When monoclinic Ta2Nb2Se3S3 (Pm, No. 6) is calculated with HSE06 hybrid DFT, the conventional cell volume is 190.3 Å³ and the number of formula units Z is 1. We ran r²SCAN+rVV10 on SrBiMgSbO6 (R3) and found that its volume of the conventional unit cell (hexagonal axes) is 380.1 Å³ and its number of formula units Z is 3. When orthorhombic alumina (Pnma, No. 62) is calculated with DFT (PBEsol), the unit cell volume (Z = 4) is 217.2 Å³. We ran r2SCAN meta-GGA on triclinic Pb3ZnSnGe4O14 (P1, No. 1) and found that its unit cell volume is 325.0 Å³ and its number of formula units Z is 1.